DFT results

CaAgI [P-3m1] by r2SCAN+rVV10 → energy width ΔE of the transparent range above the lowest plasmon resonance 0.00 eV, hyperbolic window width ΔE 0.52 eV, CIELAB chroma C*_ab 31, perceptual lightness L* 59, CIELAB a* 11, CIE 1976 colour parameter b* 29
LiSc4Se5 [I4/m] by r2SCAN+rVV10 → energy width ΔE of the transparent range above the lowest plasmon resonance 0.00 eV, hyperbolic window width ΔE 0.00 eV, CIELAB chroma C*_ab 31, perceptual lightness L* 35, CIELAB a* 24, CIE 1976 colour parameter b* -20
CsCuI4 [Cm] by r2SCAN+rVV10 → energy width ΔE of the transparent range above the lowest plasmon resonance 1.00 eV, hyperbolic window width ΔE 3.14 eV, CIELAB chroma C*_ab 2, perceptual lightness L* 65, CIELAB a* -1, CIE 1976 colour parameter b* 2
Li2NiGa [F-43m] by DFT-r2SCAN → energy width ΔE of the transparent range above the lowest plasmon resonance 0.00 eV, hyperbolic window width ΔE 0.00 eV, CIELAB chroma C*_ab 9, perceptual lightness L* 83, CIELAB a* 5, CIE 1976 colour parameter b* 7
SrAgCl [P4/nmm] by DFT-r2SCAN → energy width ΔE of the transparent range above the lowest plasmon resonance 0.49 eV, hyperbolic window width ΔE 1.84 eV, CIELAB chroma C*_ab 10, perceptual lightness L* 77, CIELAB a* -5, CIE 1976 colour parameter b* 9